With HSE06 with spin–orbit coupling, we obtain for p-type conduction in NaLiSi₂O₅·2H₂O (space group #15) a Seebeck coefficient S at T = 600 K and doping concentration 1e+18 cm⁻³ of 800 μV/K, a Seebeck coefficient S at T = 600 K and doping concentration 1e+19 cm⁻³ of 601 μV/K, a Seebeck coefficient S at T = 600 K and doping concentration 1e+20 cm⁻³ of 403 μV/K and a Seebeck coefficient S at T = 600 K and doping concentration 1e+21 cm⁻³ of 205 μV/K. With r2SCAN with spin–orbit coupling, we obtain for free carriers (electrons) in Cd₃Cl₂O₂ (space group #14) a Seebeck coefficient S at T = 600 K and doping concentration 1e+18 cm⁻³ of -404 μV/K, a Seebeck coefficient S at T = 600 K and doping concentration 1e+19 cm⁻³ of -214 μV/K and a Seebeck coefficient S at T = 600 K and doping concentration 1e+20 cm⁻³ of -71 μV/K. Calculations on p-type conduction in Mg₂O₄Sn (space group #55) with r2SCAN with spin–orbit coupling yield a Seebeck coefficient S at T = 600 K and doping concentration 1e+18 cm⁻³ of 778 μV/K, a Seebeck coefficient S at T = 600 K and doping concentration 1e+19 cm⁻³ of 580 μV/K, a Seebeck coefficient S at T = 600 K and doping concentration 1e+20 cm⁻³ of 384 μV/K and a Seebeck coefficient S at T = 600 K and doping concentration 1e+21 cm⁻³ of 205 μV/K. With r2SCAN with spin–orbit coupling, we obtain for p-type conduction in CuP₃Sr₂Zn₂ (space group #194) (remark: The undoped crystal's own electrons and holes change the coefficient by 10 μV/K or more up to 10¹⁹ per cm³ at 600 K and up to 10²⁰ at 900 K, and the second set's often at heavier doping and lower temperature too. Those values hang on the gap, and on giving electrons and holes the same relaxation time. r2SCAN usually makes a gap too narrow. HSE06 gives these bands a gap of 0.81 eV) a Seebeck coefficient S at T = 600 K and doping concentration 1e+18 cm⁻³ of 117 μV/K, a Seebeck coefficient S at T = 600 K and doping concentration 1e+19 cm⁻³ of 316 μV/K, a Seebeck coefficient S at T = 600 K and doping concentration 1e+20 cm⁻³ of 171 μV/K and a Seebeck coefficient S at T = 600 K and doping concentration 1e+21 cm⁻³ of 27 μV/K.